First-principles data

formula & symmetry & method & remark & total magnetization [μB per formula unit] \\
\hline
KLaTa2O7 & P4122 & PBEsol & - & 0.00 \\
FePt4 & C2/m & optB86b-vdW & another spin order may be lower & 3.51 \\
Li3CeBi2 & P-3m1 & r²SCAN & - & 0.00 \\
FeSc(AsO4)2 & I-4m2 & r2SCAN+U & - & 0.00 \\
2H-barium nickelate & - & r²SCAN & - & 0.00 \\
RbK2Cu2Cl7 & I4/mmm & r2SCAN+U+rVV10 & - & 0.00 \\
LiAg2F4 & Fddd & r²SCAN & the magnetic order is undecided & 1.00 \\
C14 zirconium dialuminide & - & r²SCAN & - & 0.00 \\
bennesherite (Ba2FeSi2O7) & - & PBE+U & - & 0.00 \\
Ag4PbSI4 & P3m1 & r²SCAN & - & 0.00 \\
SrAgF4 & I4/mcm & r²SCAN & - & 0.00 \\
SrB8O7N4 & P1 & r²SCAN & - & 0.00 \\